{"compound": "zinc blende BN", "system": "vacancy-assisted diffusion of substitutional iron on boron sites, q = -3, unpaired electrons: 1", "method": "DFT-HSE06", "3D migration energy barrier E_m [eV]": 4.52, "highest transition state energy for dopant hopping [eV]": 1.78}